Calculated properties

formula & space group & method & result \\
\hline
Cs3TlU2Te6 & C2/m & r2SCAN+rVV10 & sizes of spin moments (with spin-orbit coupling, U) 2.09 μB; net spin moment (with spin-orbit coupling) 3.83 μB per formula unit \\
RhPd14Sn & Amm2 & r2SCAN & sizes of spin moments (with spin-orbit coupling, Rh) 0.86 μB; net spin moment (with spin-orbit coupling) 4.16 μB per formula unit \\